| Crystal | Space group | Theory | Result |
|---|---|---|---|
| Co13Ni2 | P-1 | r2SCAN | states at the Fermi level per eV per atom of its element (Co 3d) 0.78; states at the Fermi level per eV per atom of its element (Ni 3d) 0.85 |
| CeMo6S8 | R-3 | r2SCAN | states at the Fermi level per eV per atom of its element (Ce 5d) 0.12; states at the Fermi level per eV per atom of its element (Ce 4f) 0.59; states at the Fermi level per eV per atom of its element (Mo 4d) 0.63; states at the Fermi level per eV per atom of its element (S 3p) 0.17 |
| SrCa2YAu4 | R-3m | r2SCAN | states at the Fermi level per eV per atom of its element (Sr 4d) 0.73; states at the Fermi level per eV per atom of its element (Ca 3d) 0.43; states at the Fermi level per eV per atom of its element (Y 4d) 0.98; states at the Fermi level per eV per atom of its element (Au 5d) 0.060 |
| tetragonal Sr$_{2}$Pt$_{3}$CuGe$_{4}$ | P$\bar{4}$m2 | r2SCAN | states at the Fermi level per eV per atom of its element (Sr 4d) 0.40; states at the Fermi level per eV per atom of its element (Pt 5d) 0.28; states at the Fermi level per eV per atom of its element (Cu 3d) 0.15; states at the Fermi level per eV per atom of its element (Ge 4s) 0.047; states at the Fermi level per eV per atom of its element (Ge 4p) 0.45 |
| rhombohedral Ba$_{4}$Mn$_{3}$ScO$_{12}$ | R$\bar{3}$m | r²SCAN+U | states at the Fermi level per eV per atom of its element (Ba 5d) 0.040; states at the Fermi level per eV per atom of its element (Mn 3d) 0.32; states at the Fermi level per eV per atom of its element (Sc 3d) 0.033; states at the Fermi level per eV per atom of its element (O 2p) 0.65 |
| BaMgAu2In | I-4m2 | r2SCAN | states at the Fermi level per eV per atom of its element (Ba 5d) 0.77; states at the Fermi level per eV per atom of its element (Au 5d) 0.079; states at the Fermi level per eV per atom of its element (In 5s) 0.078; states at the Fermi level per eV per atom of its element (In 5p) 0.90 |
| PdSn4Se3 | Pm | r²SCAN+rVV10 | states at the Fermi level per eV per atom of its element (Pd 4d) 0.15; states at the Fermi level per eV per atom of its element (Sn 5s) 0.064; states at the Fermi level per eV per atom of its element (Sn 5p) 0.17; states at the Fermi level per eV per atom of its element (Se 4p) 0.11 |
| tetragonal ScZr$_{2}$Ga | P4/mmm | r2SCAN | states at the Fermi level per eV per atom of its element (Sc 3d) 1.00; states at the Fermi level per eV per atom of its element (Zr 4d) 1.18; states at the Fermi level per eV per atom of its element (Ga 4s) 0.009; states at the Fermi level per eV per atom of its element (Ga 4p) 0.16 |
| monoclinic Sc$_{4}$Nb$_{2}$Ga$_{3}$C$_{3}$ | C2/c | r2SCAN | states at the Fermi level per eV per atom of its element (Sc 3d) 0.48; states at the Fermi level per eV per atom of its element (Nb 4d) 0.65; states at the Fermi level per eV per atom of its element (Ga 4s) 0.035; states at the Fermi level per eV per atom of its element (Ga 4p) 0.22; states at the Fermi level per eV per atom of its element (C 2p) 0.11 |
| CrMnPd4Ga2 | P4/mmm | r2SCAN | states at the Fermi level per eV per atom of its element (Cr 3d) 0.27; states at the Fermi level per eV per atom of its element (Mn 3d) 0.19; states at the Fermi level per eV per atom of its element (Pd 4d) 0.24; states at the Fermi level per eV per atom of its element (Ga 4s) 0.038; states at the Fermi level per eV per atom of its element (Ga 4p) 0.46 |
| hexagonal TmMn$_{6}$Ga$_{2}$Sn$_{4}$ | P6/mmm | r2SCAN | states at the Fermi level per eV per atom of its element (Tm 5d) 0.67; states at the Fermi level per eV per atom of its element (Mn 3d) 0.78; states at the Fermi level per eV per atom of its element (Ga 4s) 0.023; states at the Fermi level per eV per atom of its element (Ga 4p) 0.21; states at the Fermi level per eV per atom of its element (Sn 5s) 0.039; states at the Fermi level per eV per atom of its element (Sn 5p) 0.29 |
| tetragonal Mn$_{2}$Ir$_{5}$SiB$_{2}$ | P4/mbm | r2SCAN | states at the Fermi level per eV per atom of its element (Mn 3d) 0.12; states at the Fermi level per eV per atom of its element (Ir 5d) 0.17; states at the Fermi level per eV per atom of its element (Si 3p) 0.047; states at the Fermi level per eV per atom of its element (B 2p) 0.071 |
| orthorhombic Nb$_{3}$WRe | Cmcm | r2SCAN | states at the Fermi level per eV per atom of its element (Nb 4d) 0.38; states at the Fermi level per eV per atom of its element (W 5d) 0.57; states at the Fermi level per eV per atom of its element (Re 5d) 0.42 |
| tetragonal Pt$_{4}$Au$_{5}$ | I4/mmm | r2SCAN | states at the Fermi level per eV per atom of its element (Pt 5d) 1.00; states at the Fermi level per eV per atom of its element (Au 5d) 0.19 |
| Y₃AuN | Pm3̄m, no. 221 | r2SCAN | states at the Fermi level per eV per atom of its element (Y 4d) 1.14; states at the Fermi level per eV per atom of its element (Au 5d) 0.11; states at the Fermi level per eV per atom of its element (N 2p) 0.029 |
| tetragonal CaAg$_{2}$Si$_{2}$ | P4/nmm | r2SCAN | states at the Fermi level per eV per atom of its element (Ca 3d) 0.26; states at the Fermi level per eV per atom of its element (Ag 4d) 0.097; states at the Fermi level per eV per atom of its element (Si 3p) 0.53 |
| orthorhombic BaCaCuGe$_{3}$ | Fmmm | r2SCAN | states at the Fermi level per eV per atom of its element (Ba 5d) 0.32; states at the Fermi level per eV per atom of its element (Ca 3d) 0.15; states at the Fermi level per eV per atom of its element (Cu 3d) 0.033; states at the Fermi level per eV per atom of its element (Ge 4s) 0.007; states at the Fermi level per eV per atom of its element (Ge 4p) 0.17 |
| orthorhombic V$_{3}$Rh$_{2}$Ir$_{3}$ | Immm | r2SCAN | states at the Fermi level per eV per atom of its element (V 3d) 1.01; states at the Fermi level per eV per atom of its element (Rh 4d) 0.47; states at the Fermi level per eV per atom of its element (Ir 5d) 0.49 |
| orthorhombic CaMg$_{5}$Rh$_{6}$ | Immm | r2SCAN | states at the Fermi level per eV per atom of its element (Ca 3d) 0.19; states at the Fermi level per eV per atom of its element (Rh 4d) 0.62 |
| Zr2V3Co | Amm2 | r2SCAN | states at the Fermi level per eV per atom of its element (Zr 4d) 0.73; states at the Fermi level per eV per atom of its element (V 3d) 0.88; states at the Fermi level per eV per atom of its element (Co 3d) 0.53 |
| monoclinic Bi$_{3}$Te$_{2}$Se$_{2}$ | C2/m | r²SCAN+rVV10 | states at the Fermi level per eV per atom of its element (Bi 6s) 0.007; states at the Fermi level per eV per atom of its element (Bi 6p) 0.58; states at the Fermi level per eV per atom of its element (Te 5s) 0.040; states at the Fermi level per eV per atom of its element (Te 5p) 0.15; states at the Fermi level per eV per atom of its element (Se 4p) 0.097 |
| tetragonal V$_{4}$Mo$_{3}$Mn | P4/mmm | r2SCAN | states at the Fermi level per eV per atom of its element (V 3d) 0.54; states at the Fermi level per eV per atom of its element (Mo 4d) 0.40; states at the Fermi level per eV per atom of its element (Mn 3d) 0.37 |